Computed values

Q: What does HSE06 + SOC give for IrScGe in Pnma?
A: The S_c (undoped, 300 K) is 86 μV/K, the S_c (undoped, 600 K) is 121 μV/K and the S_c (undoped, 900 K) is 122 μV/K.

Task: estimate the r2SCAN + SOC result for ordered AlSb₀.₅P₀.₅ in P4̄m2 (remark: The undoped crystal's own electrons and holes change the coefficient by 10 μV/K or more up to 10¹⁸ per cm³ at 900 K, and the second set's often at heavier doping and lower temperature too. Those values hang on the gap, and on giving electrons and holes the same relaxation time. r2SCAN usually makes a gap too narrow. HSE06 gives these bands a gap of 1.05 eV).
Answer: intrinsic Seebeck coefficient at 600 K -145 μV/K and intrinsic Seebeck coefficient at 900 K -93 μV/K

Q: What does r2SCAN + SOC give for GaCuSe₂ in P3m1 (remark: The undoped crystal's own electrons and holes change the coefficient by 10 μV/K or more up to 10²⁰ per cm³ at 300 K, up to 10²¹ at 600 K and up to 10²¹ at 900 K, and the second set's often at heavier doping and lower temperature too. Those values, of which some even have their sign reversed, hang on the overlap, and on giving electrons and holes the same relaxation time. r2SCAN can close a real gap. HSE06 gives these bands no gap)?
A: The intrinsic a-axis thermopower at room temperature is -21 μV/K, the intrinsic a-axis thermopower at 600 K is -10 μV/K, the intrinsic a-axis thermopower at 900 K is -18 μV/K, the S_c (undoped, 300 K) is -61 μV/K, the S_c (undoped, 600 K) is -66 μV/K and the S_c (undoped, 900 K) is -70 μV/K.

Task: estimate the HSE06 + SOC result for Cd2Zn2TeSe3 in C2.
Answer: Seebeck coefficient along the most conductive principal axis at 900 K without doping -592 μV/K, undoped Seebeck coefficient along the second-best conducting direction at 900 K -637 μV/K and thermoelectric power of the undoped crystal along its least conducting principal axis at 900 K -683 μV/K

Task: estimate the r2SCAN + SOC result for InCuP₂Se₆ in P3̄1c (remark: The undoped crystal's own electrons and holes change the coefficient by 10 μV/K or more up to 10¹⁹ per cm³ at 600 K and up to 10²⁰ at 900 K, and the second set's often at heavier doping and lower temperature too. Those values, of which some even have their sign reversed, hang on the gap, and on giving electrons and holes the same relaxation time. r2SCAN usually makes a gap too narrow).
Answer: intrinsic a-axis thermopower at room temperature -802 μV/K, intrinsic a-axis thermopower at 600 K -408 μV/K, intrinsic a-axis thermopower at 900 K -302 μV/K, S_c (undoped, 300 K) -614 μV/K, S_c (undoped, 600 K) -349 μV/K and S_c (undoped, 900 K) -269 μV/K

Q: What does r2SCAN + SOC give for ordered Ga₀.₅Al₀.₅Te in P6̄m2 (remark: The undoped crystal's own electrons and holes change the coefficient by 10 μV/K or more up to 10¹⁸ per cm³ at 900 K, and the second set's often at heavier doping and lower temperature too. Those values hang on the gap, and on giving electrons and holes the same relaxation time. r2SCAN usually makes a gap too narrow. HSE06 gives these bands a gap of 1.10 eV)?
A: The intrinsic a-axis thermopower at 600 K is -440 μV/K, the intrinsic a-axis thermopower at 900 K is -330 μV/K, the S_c (undoped, 600 K) is 642 μV/K and the S_c (undoped, 900 K) is 462 μV/K.

Q: What does HSE06 + SOC give for hexagonal GeSb₂Te₄?
A: The intrinsic a-axis thermopower at room temperature is 35 μV/K, the S_c (undoped, 300 K) is 134 μV/K, the S_c (undoped, 600 K) is 222 μV/K and the S_c (undoped, 900 K) is 194 μV/K.

Task: estimate the r2SCAN + SOC result for MoP₂ in Cmc2₁ (remark: The undoped crystal's own electrons and holes change the coefficient by 10 μV/K or more up to 10²¹ per cm³ at 300 K, up to 10²¹ at 600 K and up to 10²¹ at 900 K, and the second set's often at heavier doping and lower temperature too. Those values, of which some even have their sign reversed, hang on the overlap, and on giving electrons and holes the same relaxation time. r2SCAN can close a real gap. HSE06 gives these bands no gap).
Answer: S_c (undoped, 300 K) 7 μV/K, S_c (undoped, 600 K) 10 μV/K and S_c (undoped, 900 K) 10 μV/K

Q: What does r2SCAN + SOC give for InCuSe₂ in P4̄m2 (remark: The undoped crystal's own electrons and holes change the coefficient by 10 μV/K or more up to 10¹⁹ per cm³ at 300 K, up to 10²⁰ at 600 K and up to 10²⁰ at 900 K, and the second set's often at heavier doping and lower temperature too. Those values, of which some even have their sign reversed, hang on the gap, and on giving electrons and holes the same relaxation time. r2SCAN usually makes a gap too narrow)?
A: The intrinsic a-axis thermopower at room temperature is -67 μV/K, the intrinsic a-axis thermopower at 600 K is -58 μV/K, the intrinsic a-axis thermopower at 900 K is -49 μV/K, the S_c (undoped, 300 K) is -75 μV/K, the S_c (undoped, 600 K) is -72 μV/K and the S_c (undoped, 900 K) is -67 μV/K.

Q: What does r2SCAN + SOC give for Sn₂P₂Se₆ in P2₁/c (remark: The undoped crystal's own electrons and holes change the coefficient by 10 μV/K or more up to 10¹⁸ per cm³ at 900 K, and the second set's often at heavier doping and lower temperature too. Those values hang on the gap, and on giving electrons and holes the same relaxation time. r2SCAN usually makes a gap too narrow. HSE06 gives these bands a gap of 1.67 eV)?
A: The intrinsic Seebeck coefficient at 900 K is -436 μV/K.

Q: What does r2SCAN + SOC give for NbTe₄ in P4/mcc (remark: The undoped crystal's own electrons and holes change the coefficient by 10 μV/K or more up to 10²¹ per cm³ at 300 K, up to 10²¹ at 600 K and up to 10²¹ at 900 K, and the second set's often at heavier doping and lower temperature too. Those values, of which some even have their sign reversed, hang on the overlap, and on giving electrons and holes the same relaxation time. r2SCAN can close a real gap. HSE06 gives these bands no gap)?
A: The intrinsic Seebeck coefficient at room temperature is -9 μV/K, the intrinsic Seebeck coefficient at 600 K is -16 μV/K and the intrinsic Seebeck coefficient at 900 K is -20 μV/K.

Q: What does HSE06 + SOC give for TiMgCu₂Se₄ in I4̄2m?
A: The intrinsic a-axis thermopower at 900 K is 112 μV/K and the S_c (undoped, 900 K) is -333 μV/K.

Task: estimate the HSE06 + SOC result for Bi4Te3Se3 in R3m.
Answer: intrinsic Seebeck coefficient at room temperature 25 μV/K

Task: estimate the HSE06 + SOC result for Zn₂Ca₂P₃ in C2/m.
Answer: intrinsic Seebeck coefficient at 600 K 15 μV/K and intrinsic Seebeck coefficient at 900 K 8 μV/K

Q: What does HSE06 + SOC give for Al2CS in P-4m2?
A: The intrinsic Seebeck coefficient at 600 K is -537 μV/K and the intrinsic Seebeck coefficient at 900 K is -344 μV/K.

Task: estimate the HSE06 + SOC result for Bi₂BaSe₄ in Cmcm.
Answer: intrinsic a-axis thermopower at room temperature -430 μV/K, intrinsic a-axis thermopower at 600 K -279 μV/K, intrinsic a-axis thermopower at 900 K -223 μV/K, Seebeck coefficient along b at zero doping and T = 300 K -398 μV/K, Seebeck coefficient along b at zero doping and T = 600 K -227 μV/K and Seebeck coefficient along b at zero doping and T = 900 K -156 μV/K